We ran r2SCAN with HSE06 band edges on Al_Y in YAP (YAlO3) and found that its zero-phonon line energy E_ZPL for capture of a hole by the defect with charge -1 is 6.16 eV, its relaxation energy for hole capture in charge state -1 is 1.75 eV, its mean phonon energy of the q → q + 1 hole-capture transition with q = -1 is 57 meV, its lower limit on the Huang–Rhys factor for hole capture by a center of charge -1 is 30.9, its classical barrier for nonradiative hole capture in charge state -1 is 2.77 eV and its emission peak energy for radiative hole capture in charge state -1 is 4.41 eV.
We ran r2SCAN shifted to the HSE06 gap on cubic Rb2TiF6 and found that its threshold energy for direct absorption of 10 per micrometer is 7.63 eV, its absorption coefficient at 589 nm from direct transitions is 0.00 per μm and its photovoltaic efficiency limit of a 0.5 μm film from direct optical transitions is 0.0 %.
When FeP2(010) [Pnnm]/MgO2H2(0001) [P-3m1] is calculated with r2SCAN+rVV10, the ideal work of separation (W_sep) is 0.27 J m⁻², the d_min (film–substrate) is 2.40 angstrom and the dipole-induced potential shift at the interface is 0.66 eV.
We ran r2SCAN+SOC on C10H9NO3S (No. 2) and found that its valence-band spin splitting Δv is 0.00 meV, its spin-splitting parameter α of the valence band is 0.00 eV Å, its CB spin splitting is 0.00 meV and its conduction band spin splitting parameter αc is 0.00 eV Å.